r2SCAN (on a learned potential's structures, which DFT didn't relax again where its forces were small, with any size correction from that potential's own relaxations) predicts that orthorhombic Ca3C3Br2 (Cmcm, No. 63) (ion: Br, by: vacancy, directions: 1) has a diffusion barrier of bromine vacancies along the easiest route of 0.56 eV.
r2SCAN meta-GGA gives Ca2Mn2N3 (C2/m) an interband part of Im ε(ω) at a photon energy of 3 eV of 9.1 and an interband part of Im ε(ω) at a photon energy of 5 eV of 4.4.
r2SCAN with HSE06 band edges predicts that Mg2La on 4H-SiC(000-1) (remark: this method failed its lab check) has a Schottky barrier Φ_n of 2.51 eV and a Schottky barrier Φ_p of 0.63 eV.
PET-OMat-S (machine-learned potential) gives NaAgGa2Te4 (I-4) a minimum optical phonon frequency ω_min at the Γ point (imaginary modes negative) of 25.08 1/cm.
HSE06 hybrid DFT gives monoclinic MgMn5SSe5 (Cm, No. 8) (remark: not the ground state) a net spin moment of 2.08 Bohr magnetons per atom.
HLE17 gives orthorhombic Ag2SiS3 (Cmc2_1, No. 36) a hole effective mass (harmonic mean over directions) of 1.121 m0.
DFT (PBEsol) gives trigonal InAl2NAs2 (P3m1, No. 156) (-1.5% equibiaxial strain in (0001)) a volume of 19.6 A^3/atom.
HSE06 + spin-orbit coupling gives holes in hexagonal LaCuSi (P6_3/mmc, No. 194) a Seebeck coefficient S at T = 300 K and doping concentration 1e+18 cm⁻³ of -13 μV K⁻¹, a Seebeck coefficient S at T = 300 K and doping concentration 1e+19 cm⁻³ of -13 μV K⁻¹ and a Seebeck coefficient S at T = 300 K and doping concentration 1e+20 cm⁻³ of -14 μV K⁻¹.
r2SCAN meta-GGA gives orthorhombic Ba2Cu3In (Fmmm, No. 69) a crystallographic density D_x of 5.77 g/cc.
r2SCAN+rVV10 gives KLi2VS4 (Ama2) an electron effective mass m_e* along the c direction of 1.9 m0, an effective electron mass in the a direction of 2.9 m0 and a m_e* along b of 10 m0.
PET-OMat-S (machine-learned potential) gives Pt2MgGa (P4/mmm) a minimum optical phonon frequency ω_min at the Γ point (imaginary modes negative) of 58.50 1/cm.
r2SCAN+D3(BJ) predicts that HgBe3S3Se (R3m) has a formation energy per atom of -0.86 eV/atom.